| Formula | Symmetry | Method | Result |
|---|---|---|---|
| HgCaGeSe3 | P-6 | GGA-PBE | unit cell volume (Z = 1) 195.7 Å³; volume per atom 32.61 Å³ |
| LuSi | Cmcm | BEEF-vdW | cell volume 160.2 Å³; number of formula units Z 4 |
| TiCaTeO6 | P312 | r²SCAN | unit cell volume 115.5 Å³; number of atoms in the cell 9 |
| trilithium phosphate | P-43m | SevenNet-0 (machine-learned potential) | unit cell volume 131.0 Å³; number of formula units Z 1 |
| β-PtTi | - | DFT-LDA | cell volume (Z = 1) 30.20 Å³; volume per atom 15.10 Å³ |
| Mg4TeO7 | F-43m | HSE | unit-cell volume (48 atoms) 627.8 Å³; volume per atom 13.08 Å³ |
| CdSr2O2I2 | P21/c | r²SCAN+rVV10 | cell volume (14 atoms) 350.4 Å³ |
| RhKAsF | P4/mmm | r²SCAN | unit cell volume 88.92 Å³; number of formula units Z 1; volume per atom 22.23 Å³ |
| Pb23FeSn8Te32 (lead iron tin telluride) | Cm | r²SCAN+rVV10 | conventional cell volume (128 atoms) 4284 Å³; volume per atom 33.47 Å³ |
| Lu-Ru-Ir-Ga compound LuRuIrGa2 | I-4m2 | HSE | unit-cell volume 175.6 Å³; number of atoms in the cell 10; volume per atom 17.56 Å³ |
| arsenic(V) sulfide | Fdd2 | r²SCAN+rVV10 | unit cell volume 1542 Å³; number of formula units Z 8 |
| KCa26O27 (potassium calcium oxide) | Fm-3m | r²SCAN0 | cell volume V 2979 Å³; number of formula units Z 4; volume per atom 13.79 Å³ |
| CuAu-ordered AlGaN2 | - | GGA-PBEsol | conventional cell volume 43.71 Å³; number of formula units Z 1 |
| Mg3Ta2O8 | C2/c | HSE | volume of the conventional unit cell (Z = 4) 642.7 Å³ |
| La2AsBi | C2/m | SevenNet-l3i5 (machine-learned potential) | cell volume 267.0 Å³; number of atoms in the cell 8; volume per atom 33.37 Å³ |
| In5NAs4 | R3m | MACE-MPA-0 (machine-learned potential) | unit cell volume (hexagonal axes, 30 atoms) 801.8 Å³ |
| Al3AgAs2Se2 | P-4m2 | HSE | conventional cell volume (Z = 1) 191.3 Å³ |
| CuHg3GaTe5 (copper mercury gallium telluride) | C2221 | r²SCAN+rVV10 | volume of the unit cell (40 atoms) 1257 Å³ |
| FeC2N2S2 | P-1 | rVV10 | volume of the conventional unit cell (Z = 1) 115.2 Å³ |
| Ni-Al compound Ni4Al | I4/m | EAM (force field) | cell volume V 109.8 Å³; number of atoms in the cell 10; volume per atom 10.98 Å³ |
| NaRb2SbCl6 | P21/c | r²SCAN+rVV10 | unit cell volume (20 atoms) 581.2 Å³ |
| MnCuAl2 | P4/mmm | r²SCAN | unit cell volume (4 atoms) 53.12 Å³ |
| ordered W0.75Mo0.25Fe2 | P3m1 | EAM (force field) | cell volume (12 atoms) 154.5 Å³ |
| Tl2TiFCl4 | P4/mmm | r²SCAN | cell volume 220.1 Å³; number of atoms in the cell 8 |